DFT-r2SCAN run on WPaPbO6 (space group P-31c, trigonal) finished: principal EFG component Vzz at the Pb site = -0.21 ×10²¹ V/m², electric field gradient asymmetry η at the lead nucleus = 0.00, principal EFG component Vzz at the W site = -18.4 ×10²¹ V/m², electric field gradient asymmetry η at the tungsten nucleus = 0.00, principal EFG component Vzz at the O site = 2.65 ×10²¹ V/m², electric field gradient asymmetry η at the oxygen nucleus = 0.45
DFT-r2SCAN run on Sc3Mg2Rh (space group Cmmm) finished: principal EFG component Vzz at the Rh site = 2.04 ×10²¹ V/m², electric field gradient asymmetry η at the rhodium nucleus = 0.31
r²SCAN+rVV10 run on OsFr2O3 (space group P6_3/mmc, hexagonal) finished: principal EFG component Vzz at the O site = 3.38 ×10²¹ V/m², electric field gradient asymmetry η at the oxygen nucleus = 0.78, abs(CQ) for O = 2.09 MHz, O NQR frequency ν_NQR (highest line) = 0.574 MHz
DFT-r2SCAN run on Fe8Zr3Ge (space group R3m, rhombohedral) finished: principal EFG component Vzz at the Ge site = -1.94 ×10²¹ V/m², electric field gradient asymmetry η at the germanium nucleus = 0.00, abs(CQ) for Ge = 9.18 MHz, Ge NQR frequency ν_NQR (highest line) = 1.53 MHz